DFT results

Formula & Space group & Method & Result \\
\hline
Y2Pd6Sn & P-3m1 & r2SCAN & elastic modulus c11 191 GPa; elastic modulus c12 93.0 GPa; elastic modulus c13 104 GPa; elastic modulus c33 158 GPa; elastic modulus c44 7.8 GPa; elastic modulus c14 8.2 GPa \\
TaNb2Si2 & P4/mbm & r2SCAN & elastic modulus c11 382 GPa; elastic modulus c12 146 GPa; elastic modulus c13 131 GPa; elastic modulus c33 322 GPa; elastic modulus c44 142 GPa; elastic modulus c66 130 GPa \\
monoclinic C₁₂H₈MnN₄S₂ & No. 15 & r²SCAN+rVV10 & elastic modulus c11 17.0 GPa; elastic modulus c12 10.5 GPa; elastic modulus c13 8.8 GPa; elastic modulus c22 30.5 GPa; elastic modulus c23 12.3 GPa; elastic modulus c33 24.6 GPa \\
Bi2FeTiO6 & P1 & r²SCAN+U & elastic modulus c11 196 GPa; elastic modulus c12 117 GPa; elastic modulus c13 53.2 GPa; elastic modulus c22 167 GPa; elastic modulus c23 45.3 GPa; elastic modulus c33 116 GPa \\
triclinic CuGeF₆ & No. 2 & r2SCAN & elastic modulus c45 -3.2 GPa; elastic modulus c46 7.3 GPa; elastic modulus c56 17.4 GPa \\
HfZrIn & I4mm & r2SCAN & elastic modulus c11 119 GPa; elastic modulus c12 116 GPa; elastic modulus c13 98.7 GPa; elastic modulus c33 122 GPa; elastic modulus c44 102 GPa; elastic modulus c66 67.2 GPa \\
orthorhombic LaY₅Ag₆ & No. 65 & r2SCAN & elastic modulus c11 108 GPa; elastic modulus c12 46.0 GPa; elastic modulus c13 52.0 GPa; elastic modulus c22 107 GPa; elastic modulus c23 52.6 GPa; elastic modulus c33 102 GPa \\
Sr8Sb5S & I-4 & r²SCAN+rVV10 & elastic modulus c11 76.1 GPa; elastic modulus c12 18.6 GPa; elastic modulus c13 15.9 GPa; elastic modulus c33 65.5 GPa; elastic modulus c44 11.7 GPa; elastic modulus c66 18.0 GPa \\
C14 Laves phase DyOs₂ & - & r2SCAN & elastic modulus c11 297 GPa; elastic modulus c12 213 GPa; elastic modulus c13 191 GPa; elastic modulus c33 277 GPa; elastic modulus c44 55.6 GPa \\
orthorhombic BaCa₂Zn₂ & No. 65 & r2SCAN & elastic modulus c44 15.0 GPa; elastic modulus c55 20.0 GPa; elastic modulus c66 16.6 GPa \\
triclinic V₂O₃F₃ & No. 1 & r²SCAN+U & elastic modulus c44 51.0 GPa; elastic modulus c55 46.0 GPa; elastic modulus c66 52.2 GPa; elastic modulus c14 -15.8 GPa; elastic modulus c15 6.8 GPa; elastic modulus c16 -4.6 GPa \\
tetragonal Ti₂Pd₉Sb & No. 123 & r2SCAN & elastic modulus c11 262 GPa; elastic modulus c12 147 GPa; elastic modulus c13 141 GPa; elastic modulus c33 251 GPa; elastic modulus c44 79.4 GPa; elastic modulus c66 99.2 GPa \\